First-principles data

DFT-r2SCAN predicts that the (100) surface of AuPd₈ (No. 139) (film thickness 16.5 Å) has a surface energy of 1.76 J/m^2.
rigid-ion Morse (force field) gives the (11-20) surface of delafossite ScCuO2 (R-3m) (8.0 Å film) a surface energy of 1.19 J/m^2.
r²SCAN+rVV10 predicts that the (001) surface of chalcopyrite-type GeP₂Zn has a surface energy of 1.15 J/m^2.
DFT-r2SCAN predicts that the (111) surface of Bi13O20 (I23) has a surface energy of 0.53 J/m^2.
DFT-r2SCAN predicts that the (021) surface of ε-Ag₃Sn (No. 59) has a surface energy of 0.70 J/m^2.
r²SCAN+rVV10 gives the (041) surface of GeMn₂Pt₅ (No. 55) a surface energy of 1.83 J/m^2.
r²SCAN+D3(BJ) gives the (111) surface of CMg₂Rh₆ (No. 225) (film thickness 4.5 Å) a surface energy of 2.45 J/m^2.
EAM (force field) gives the (010) surface of Al₅Ti (No. 12) (film thickness 12.8 Å) a surface energy of 0.93 J/m^2.
r²SCAN+rVV10 gives the (112) surface of As₂BeGe (No. 122) (remark: may be polar) a surface energy of 1.21 J/m^2.
r²SCAN+rVV10 predicts that the (001) surface of O₆Sb₂U (No. 12) has a surface energy of 0.29 J/m^2.
DFT-r2SCAN predicts that the (010) surface of ThVO3N (C2/m) has a surface energy of 0.72 J/m^2.
DFT-r2SCAN gives the (201) surface of TlV4Se4S4 (Cm) a surface energy of 0.22 J/m^2.
DFT-r2SCAN gives the (001) surface of N₂TaTi (No. 123) a surface energy of 1.48 J/m^2.
DFT-r2SCAN predicts that the (100) surface of Au₄Ca₂Pd₃ (No. 69) has a surface energy of 1.05 J/m^2.
DFT-r2SCAN gives the (10-14) surface of PrPaC2 (R-3m) a surface energy of 0.92 J/m^2.
DFT-r2SCAN gives the (101̄1) surface of CsSe₂Y (No. 166) a surface energy of 0.42 J/m^2.
r²SCAN+U predicts that the (100) surface of CrO₆TiW (No. 102) (terminated by 3 O, with CrTiW beneath) has a surface energy of 1.38 J/m^2.
r²SCAN+rVV10 predicts that the (102) surface of BCu₂InSe₄ (No. 82) has a surface energy of 0.53 J/m^2.
r²SCAN+rVV10 gives the (213̄0) surface of KMo₃Te₃ (No. 176) (Te-terminated, with a half layer of Mo₂Te₄, K, 2 Mo, Te and 2 Mo beneath) a surface energy of 0.34 J/m^2.
DFT-r2SCAN predicts that the (101) surface of AgCuHgSnTe₄ (No. 82) (another termination) has a surface energy of 0.39 J/m^2.
r²SCAN+rVV10 gives the (110) surface of Bi₅InLa₂ (No. 65) (terminated by a half layer of InBi, with Bi beneath) a surface energy of 0.68 J/m^2.
DFT-r2SCAN gives the (010) surface of Zn20Al19Sb3As20S18 (Cm) a surface energy of 0.64 J/m^2.
DFT-r2SCAN predicts that the (213̄1) surface of phenakite-type Li₂MoO₄ (Li-terminated, with Li and O beneath) has a surface energy of 0.42 J/m^2.
RPBE predicts that the (111) surface of In2SbSe (P4/mmm) has a surface energy of 0.19 J/m^2.
DFT-PBEsol predicts that the (100) surface of IrLaSn₃ (No. 107) (film thickness 11.9 Å) has a surface energy of 0.87 J/m^2.
DFT-r2SCAN gives the (100) surface of Ge₃Sc₄ (No. 220) a surface energy of 1.40 J/m^2.
DFT-r2SCAN predicts that the (111) surface of beta-MoO₄Zn has a surface energy of 0.59 J/m^2.
DFT-r2SCAN gives the (101̄0) surface of CSb₃Sr₂Th₃ (No. 193) a surface energy of 0.74 J/m^2.
DFT-PBEsol predicts that the (110) surface of Cu₅Rh₂ (No. 15) (film thickness 8.3 Å) has a surface energy of 2.18 J/m^2.
optB88-vdW predicts that the (110) surface of CuMgPdZr (No. 216) (film thickness 11.3 Å) (remark: doubtful: it includes the strain energy of another functional's geometry) has a surface energy of 1.49 J/m^2.
DFT-r2SCAN predicts that the (201) surface of FeRu (No. 221) has a surface energy of 2.78 J/m^2.
DFT-r2SCAN gives the (210) surface of CaO₆TeTi (No. 33) a surface energy of 1.10 J/m^2.